compound  symmetry  theory  ionization potential (IP) of the isolated layer [eV]  monolayer EA [eV]  overall nucleus-to-nucleus thickness of the 2D sheet [Å]  layer-to-layer distance in the crystal [Å]  distance of closest approach between atoms of different layers [Å]
PbV$_{2}$O$_{6}$  No. 12  r²SCAN+rVV10  7.75  5.19  8.71  8.72  2.80